Calculated properties

## wolframite-type MnMoO4
r2SCANh results
Mn spin magnetic moment ms: 4.09 Bohr magnetons